{"compound": "Mg1 N4 Sr2 W1", "space_group": "I-4", "method": "DFT-r2SCAN", "unit cell volume [Å³]": 257.1, "number of atoms in the cell": 16}
{"compound": "Ge1 O4 Ti1", "space_group": "Cmmm", "method": "SevenNet-0 (machine-learned potential)", "unit cell volume (12 atoms) [Å³]": 123.0, "volume per atom [Å³]": 10.25}
{"compound": "CsCl-type rubidium bromide", "space_group": "Pm-3m", "method": "PBE+D3(BJ)", "unit cell volume [Å³]": 69.36, "number of formula units Z": 1, "volume per atom [Å³]": 34.68}
{"compound": "Fe2 Hf1 Si2", "space_group": "I4/mmm", "method": "DFT-r2SCAN", "unit cell volume [Å³]": 140.1, "number of atoms in the cell": 10}
{"compound": "Cs2S", "space_group": "R-3m", "method": "rev-vdW-DF2", "unit cell volume (hexagonal axes, Z = 6) [Å³]": 757.4}
{"compound": "Cs2 Pt3 Se4", "space_group": "Fmmm", "method": "DFT-r2SCAN", "unit cell volume [Å³]": 1078, "number of formula units Z": 4, "volume per atom [Å³]": 29.94}
{"compound": "Rh2CoNiTiAl3", "space_group": "Amm2", "method": "DFT-PBEsol", "unit cell volume (16 atoms) [Å³]": 204.5}
{"compound": "BaCa3Pd", "space_group": "I4mm", "method": "PET-OMat-S (machine-learned potential)", "unit cell volume (10 atoms) [Å³]": 401.2, "volume per atom [Å³]": 40.12}
{"compound": "Co1 H5 Mn2", "space_group": "I4mm", "method": "r2SCAN+rVV10", "unit cell volume (16 atoms) [Å³]": 116.8}
{"compound": "Lu1 O3 Y1", "space_group": "P2/m", "method": "SCAN", "unit cell volume (Z = 2) [Å³]": 130.4}
{"compound": "Li1 S2 Y1", "space_group": "P3m1", "method": "DFT-PBEsol", "unit cell volume [Å³]": 86.61, "number of atoms in the cell": 4}
{"compound": "Ga4As3Bi", "space_group": "P-43m", "method": "PBEsol+D3(BJ)", "unit cell volume (8 atoms) [Å³]": 194.1}
{"compound": "Hf3 N4 Nb1", "space_group": "Pm-3m", "method": "SevenNet-l3i5 (machine-learned potential)", "unit cell volume (Z = 1) [Å³]": 91.90}
{"compound": "bismuth tetrathiophosphate", "space_group": "Ibca", "method": "rev-vdW-DF2", "unit cell volume (96 atoms) [Å³]": 2287}
{"compound": "ScHgB", "space_group": "R-3m", "method": "DFT-r2SCAN", "unit cell volume (hexagonal axes, Z = 6) [Å³]": 288.5}
{"compound": "O20 P3 Pb2 V5", "space_group": "P1", "method": "r2SCAN+U", "unit cell volume (Z = 1) [Å³]": 370.8}
{"compound": "barium chromate(V)", "space_group": "R-3m", "method": "DFT-PBE", "unit cell volume (hexagonal axes) [Å³]": 632.6, "number of formula units Z": 3, "volume per atom [Å³]": 16.22}
{"compound": "diantimony triselenide", "space_group": "P-3m1", "method": "r2SCAN+rVV10", "unit cell volume [Å³]": 138.2, "number of atoms in the cell": 5}
{"compound": "Al2 N5 Sc2 Y1", "space_group": "C2/m", "method": "DFT-r2SCAN", "unit cell volume (Z = 4) [Å³]": 436.3}
{"compound": "Al1 Ga3 Ge1 O8", "space_group": "Cm", "method": "SevenNet-l3i5 (machine-learned potential)", "unit cell volume [Å³]": 285.3, "number of atoms in the cell": 26, "volume per atom [Å³]": 10.97}
{"compound": "Ag2 Ba3 Zn1", "space_group": "Pnma", "method": "DFT-r2SCAN", "unit cell volume (Z = 4) [Å³]": 882.7}
{"compound": "Ag2 La1 Si2", "space_group": "I4/mmm", "method": "DFT-HSE06", "unit cell volume [Å³]": 197.6, "number of atoms in the cell": 10}
{"compound": "tungsten sulfide tetrabromide", "space_group": "P-1", "method": "rev-vdW-DF2", "unit cell volume (Z = 2) [Å³]": 344.2}
{"compound": "silicon(IV) oxide", "space_group": "I-42d", "method": "SCAN+rVV10", "unit cell volume (12 atoms) [Å³]": 175.7}
{"compound": "ThHf2Fe9", "space_group": "R-3m", "method": "DFT-r2SCAN", "unit cell volume (hexagonal axes) [Å³]": 531.4, "number of atoms in the cell": 36}
{"compound": "ZrHfSi4", "space_group": "F222", "method": "DFT-PBE", "unit cell volume [Å³]": 395.0, "number of atoms in the cell": 24}
{"compound": "As1 Pt1", "space_group": "P6_3/mmc", "method": "DFT-r2SCAN", "unit cell volume (4 atoms) [Å³]": 71.12}
{"compound": "B2 ruthenium monoaluminide", "method": "DFT-r2SCAN", "unit cell volume (Z = 1) [Å³]": 26.52}
{"compound": "Ge1 Ir2 Si3 Ti4", "space_group": "Immm", "method": "PET-OMat-S (machine-learned potential)", "unit cell volume [Å³]": 601.1, "number of atoms in the cell": 40}
{"compound": "Ag3 Al4 Cu1 La2", "space_group": "P-4m2", "method": "DFT-r2SCAN", "unit cell volume (Z = 1) [Å³]": 207.8}
{"compound": "Ca4YScTe6", "space_group": "C2/m", "method": "DFT-HSE06", "unit cell volume (24 atoms) [Å³]": 722.4}
{"compound": "La2 Mg1 O6 Si1", "space_group": "I4/m", "method": "DFT-PBEsol", "unit cell volume (20 atoms) [Å³]": 218.5, "volume per atom [Å³]": 10.92}